DFT results

According to LDA against the same mixture relaxed again, Ti4VN4 (I4/m) (compare: mixture) has an energy in LDA above the mixture of its competing phases of 31 meV per atom.